Simulation summary

| Formula | Space group | Theory | Result |
|---|---|---|---|
| titanium tin oxide (Ti₂Sn₃O₁₀) | Cmm2 | r²SCAN | mean on site force constant (Ti) 285 N/m; mean on site force constant (Sn) 414 N/m; mean on site force constant (O) 224 N/m |
| strontium iron iridium oxide (SrFeIrO₆) | P312 | r²SCAN+U | mean on site force constant (Sr) 92 N/m; mean on site force constant (Fe) 316 N/m; mean on site force constant (Ir) 691 N/m; mean on site force constant (O) 200 N/m |
| lutetium tantalum oxide (LuTa₃O₉) | Pnma | r²SCAN | mean on site force constant (Lu) 180 N/m; mean on site force constant (Ta) 506 N/m; mean on site force constant (O) 246 N/m |
| MgTiRhAl | F-43m | r²SCAN | mean on site force constant (Mg) 137 N/m; mean on site force constant (Ti) 178 N/m; mean on site force constant (Rh) 131 N/m; mean on site force constant (Al) 136 N/m |